Calculated properties

When Mg on Cu's site in Cu2In2SeS3 (C2) is calculated with r2SCAN with HSE06 band edges, the (+/0) defect level above the top of the valence band is 1.08 eV and the (+/0) defect level below the bottom of the conduction band is 0.01 eV.

We ran DFT-HSE06 on a Mn-on-Al substitution (Mn_{Al}) in defect chalcopyrite HgAl2Se4 (2c lattice site at (0, 0.5, 0.25) in reduced coordinates) and found that its (+/0) defect level above the top of the valence band is 0.25 eV, its (+/0) defect level below the bottom of the conduction band is 2.16 eV, its (0/-) defect level above the top of the valence band is 0.61 eV and its (0/-) defect level below the bottom of the conduction band is 1.80 eV.

When a W-on-Si substitution (W_{Si}) in melt-quenched amorphous Si4N2O5 (site-averaged) is calculated with DFT-HSE06 (remark: this method failed its lab check in oxides; a learned potential made the glass; HSE06 spreads holes too much in silica), the (2+/+) defect level above the top of the valence band is 0.52 eV, the (2+/+) defect level below the bottom of the conduction band is 4.94 eV, the (+/0) defect level above the top of the valence band is 2.29 eV, the (+/0) defect level below the bottom of the conduction band is 3.16 eV, the (0/-) defect level above the top of the valence band is 3.68 eV and the (0/-) defect level below the bottom of the conduction band is 1.77 eV.

We ran DFT-HSE06 on the H interstitial (H_{i}) in barium strontium fluoride BaSr3F8 (Pm-3m) and found that its (+/-) defect level above the top of the valence band is 5.62 eV and its (+/-) defect level below the bottom of the conduction band is 3.00 eV.

We ran r2SCAN+rVV10 with HSE06 band edges on C on Sb's site in SrCaMgSbAs (Cmc21) (remark: further charges may be stable) and found that its (2+/0) defect level above the top of the valence band is 0.08 eV, its (2+/0) defect level below the bottom of the conduction band is 1.48 eV, its (0/-) defect level above the top of the valence band is 0.76 eV and its (0/-) defect level below the bottom of the conduction band is 0.80 eV.

When a P-on-Zn antisite (P_{Zn}) in magnesium zinc phosphide Mg2ZnP2 (P3m1) is calculated with r2SCAN with HSE06 band edges, the (3+/+) defect level above the top of the valence band is 0.29 eV, the (3+/+) defect level below the bottom of the conduction band is 1.36 eV, the (+/-) defect level above the top of the valence band is 0.83 eV, the (+/-) defect level below the bottom of the conduction band is 0.82 eV, the (-/2-) defect level above the top of the valence band is 0.88 eV and the (-/2-) defect level below the bottom of the conduction band is 0.78 eV.

We ran DFT-HSE06 on the Zr self-interstitial (Zr_{i}) in ZrSiO4 (I4_1/amd) and found that its (+/0) defect level above the top of the valence band is 5.26 eV, its (+/0) defect level below the bottom of the conduction band is 1.18 eV, its (0/-) defect level above the top of the valence band is 5.94 eV and its (0/-) defect level below the bottom of the conduction band is 0.51 eV.

When F on O's site in orthorhombic LaInO3 (Pnma) (site 4c at 0.46 0.25 0.61) is calculated with r2SCAN with HSE06 band edges, the (+/0) defect level above the top of the valence band is 4.29 eV and the (+/0) defect level below the bottom of the conduction band is 0.01 eV.

We ran r2SCAN+rVV10 with HSE06 band edges on a Cd-on-Er antisite (Cd_{Er}) in cesium erbium cadmium telluride CsErCdTe3 (Cmcm) (remark: further charges may be stable; 4f levels left out) and found that its (0/-) defect level above the top of the valence band is 0.40 eV and its (0/-) defect level below the bottom of the conduction band is 1.80 eV.

We ran r2SCAN with HSE06 band edges on a missing Ca atom (v_{Ca}) in Ca3AsN (Pnma) (8d site (0.22, 0.02, 0.72)) (remark: further charges may be stable) and found that its (-/2-) defect level above the top of the valence band is 0.18 eV and its (-/2-) defect level below the bottom of the conduction band is 1.52 eV.

When a missing O atom (v_{O}) in indium gallium zinc oxide InGaZnO4 (P2/m) (alloy with ordered site occupancy) is calculated with DFT-r2SCAN, the (2+/0) defect level above the top of the valence band is 1.49 eV.

When interstitial Ge in GeSb2Te4 (R3m) is calculated with r2SCAN+rVV10 with HSE06 band edges (remark: further charges may be stable), the (2+/0) defect level above the top of the valence band is 0.31 eV and the (2+/0) defect level below the bottom of the conduction band is 0.09 eV.

When a Nb–La defect pair (Nb_{Hf}–La_{Hf}) in monoclinic HfO2 (P2_1/c) is calculated with DFT-r2SCAN, the (+/0) defect level above the top of the valence band is 0.01 eV, the (0/-) defect level above the top of the valence band is 3.37 eV and the (-/2-) defect level above the top of the valence band is 3.99 eV.

When a vacancy–Zn defect pair (v_{As}–Zn_{Ga}) in gallium arsenide GaAs is calculated with DFT-HSE06, the (2+/0) defect level above the top of the valence band is 0.30 eV and the (2+/0) defect level below the bottom of the conduction band is 1.05 eV.

When an Al-on-Mg substitution (Al_{Mg}) in Ag2MgSiS4 (I-4) is calculated with DFT-HSE06 (remark: further charges may be stable), the (+/0) defect level above the top of the valence band is 2.87 eV and the (+/0) defect level below the bottom of the conduction band is 0.06 eV.

When P on W's site in 2H-WSe2 (P63/mmc) is calculated with DFT-HSE06, the (0/-) defect level above the top of the valence band is 0.53 eV and the (0/-) defect level below the bottom of the conduction band is 0.99 eV.

We ran DFT-HSE06 on a Sb-on-Ge substitution (Sb_{Ge}) in tetragonal GeO2 and found that its (+/0) defect level above the top of the valence band is 3.71 eV and its (+/0) defect level below the bottom of the conduction band is 0.02 eV.

When a Mg-on-Ga substitution (Mg_{Ga}) in CuGaTeSe (Cc) is calculated with DFT-HSE06, the (0/-) defect level above the top of the valence band is 0.04 eV and the (0/-) defect level below the bottom of the conduction band is 1.32 eV.

When a Si-on-B substitution (Si_{B}) in Bi3B5O12 (Pnma) (4c lattice site at (0.2, 0.25, 0.99) in reduced coordinates) is calculated with DFT-HSE06, the (+/-) defect level above the top of the valence band is 3.95 eV and the (+/-) defect level below the bottom of the conduction band is 0.75 eV.

We ran r2SCAN with HSE06 band edges on a Li-on-Ca substitution (Li_{Ca}) in tetragonal garnet CaGeO3 (8c lattice site at (0, 0, 0) in reduced coordinates) and found that its (3+/2+) defect level above the top of the valence band is 0.49 eV, its (3+/2+) defect level below the bottom of the conduction band is 4.09 eV, its (0/-) defect level above the top of the valence band is 1.53 eV and its (0/-) defect level below the bottom of the conduction band is 3.05 eV.

When an O-on-Cl antisite (O_{Cl}) in Tm4O4(BO3)Cl (P2_1/c) is calculated with DFT-HSE06 (remark: further charges may be stable; 4f levels left out), the (2+/+) defect level above the top of the valence band is 0.44 eV, the (2+/+) defect level below the bottom of the conduction band is 6.10 eV, the (+/-) defect level above the top of the valence band is 1.85 eV and the (+/-) defect level below the bottom of the conduction band is 4.68 eV.

We ran r2SCAN+rVV10 with HSE06 band edges on Er on Ag's site in Ag2InAlSe4 (I-4) (site 2a at 0 0 0) (remark: further charges may be stable; 4f levels left out) and found that its (2+/0) defect level above the top of the valence band is 1.37 eV and its (2+/0) defect level below the bottom of the conduction band is 0.24 eV.

When a Sn-on-Bi substitution (Sn_{Bi}) in epsilon-Bi2O3 is calculated with DFT-HSE06, the (+/-) defect level above the top of the valence band is 1.93 eV and the (+/-) defect level below the bottom of the conduction band is 1.34 eV.

We ran DD-RSH-CAM on Cu vacancy in CuInSiS4 (I-4) (remark: further charges may be stable) and found that its (0/-) defect level above the top of the valence band is 1.53 eV and its (0/-) defect level below the bottom of the conduction band is 1.86 eV.

When C on O's site in La2O2(O2) (C2/m) (site 4i at 0.43 0 0.57) is calculated with r2SCAN with HSE06 band edges, the (-/2-) defect level above the top of the valence band is 4.20 eV and the (-/2-) defect level below the bottom of the conduction band is 1.08 eV.

We ran r2SCAN with HSE06 band edges on a S-on-P substitution (S_{P}) in Ca3Si8P14 (P2_1/c) (site multiplicity 4, Wyckoff letter e, coordinates 0.41 0.1 0.29) (remark: further charges may be stable) and found that its (+/-) defect level above the top of the valence band is 1.00 eV and its (+/-) defect level below the bottom of the conduction band is 0.53 eV.

When a missing Hf atom (v_{Hf}) in zircon-type HfSiO4 is calculated with r2SCAN with HSE06 band edges, the (3-/4-) defect level above the top of the valence band is 2.52 eV and the (3-/4-) defect level below the bottom of the conduction band is 4.72 eV.

When a missing O atom (Va_{O}) in tetragonal scheelite BiVO4 (I4_1/a) is calculated with DFT-HSE06 (remark: further charges may be stable), the (2+/+) defect level above the top of the valence band is 2.19 eV and the (2+/+) defect level below the bottom of the conduction band is 1.10 eV.

When Ba on Hf's site in Ba3HfF10 (Cmcm) is calculated with r2SCAN with HSE06 band edges, the (-/2-) defect level above the top of the valence band is 2.12 eV and the (-/2-) defect level below the bottom of the conduction band is 6.83 eV.

When In on Cd's site in AgCuCdSiSe4 (I-4) is calculated with r2SCAN with HSE06 band edges, the (+/0) defect level above the top of the valence band is 1.26 eV and the (+/0) defect level below the bottom of the conduction band is 0.11 eV.

When the H interstitial (H_{i}) in rhodium arsenide RhAs2 (P2_1/c) is calculated with DFT-HSE06 (remark: further charges may be stable), the (+/-) defect level above the top of the valence band is 0.64 eV and the (+/-) defect level below the bottom of the conduction band is 0.09 eV.

When a substitutional In atom (In_{Ge}) in type-II clathrate Ge (Fd-3m) (96g (0.07, 0.07, 0.37)) is calculated with r2SCAN with HSE06 band edges, the (0/-) defect level above the top of the valence band is 0.61 eV and the (0/-) defect level below the bottom of the conduction band is 0.81 eV. Experiment gives Ge (diamond, Fd-3m) a defect level above the valence band of 0.0112 eV (for In, acceptor, substitutional).